Simulation summary

[PBEsol+D3(BJ)] Xe (xenon) (Im-3m): atomic volume = 55.8 A^3/atom